Simulation summary

At the LDA level, orthorhombic TiBr2I (Ama2, orthorhombic) shows a unit cell volume (16 atoms) of 443.3 Å³.
According to PBE, orthorhombic Ti3Hf2W3Si8 (Pmm2, orthorhombic) has a unit cell volume (Z = 1) of 250.9 Å³ and a volume per atom of 15.68 Å³.
According to r²SCAN, K2InH2(BH4) (P21/m) has a unit cell volume of 347.8 Å³ and a number of atoms in the cell of 20.
At the PBEsol level, trigonal TaSiC2 (P3m1, trigonal) shows a unit cell volume (Z = 1) of 48.77 Å³ and a volume per atom of 12.19 Å³.
At the PET-MAD-S 1.6 (machine-learned potential) level, Ta2VC3 (I4/mmm) shows a unit cell volume (Z = 2) of 126.2 Å³ and a volume per atom of 10.52 Å³.
At the r2SCAN+rVV10 level, TaNiB2 (Pnma) shows a unit cell volume of 150.6 Å³ and a number of atoms in the cell of 16.
At the HISS level, orthorhombic Hf4IrZn3 (Pmmm, orthorhombic) shows a unit cell volume (Z = 1) of 141.6 Å³ and a volume per atom of 17.69 Å³.
At the r²SCAN level, LaCmV2O8 (I-4m2) shows a unit cell volume (24 atoms) of 353.3 Å³.
According to PBE+D3(BJ), 1T'-molybdenum ditelluride has a unit cell volume (12 atoms) of 290.9 Å³ and a volume per atom of 24.24 Å³.
According to HSE06, tetragonal MgCd2ZnS4 (P-42m, tetragonal) has a unit cell volume (8 atoms) of 186.5 Å³ and a volume per atom of 23.31 Å³.
At the SCAN level, tetragonal NbVSi (P4/nmm, tetragonal) shows a unit cell volume of 88.02 Å³ and a number of formula units Z of 2.
At the r2SCAN+U+rVV10 level, Cu2CoBr5 (Cm) shows a unit cell volume (16 atoms) of 460.2 Å³.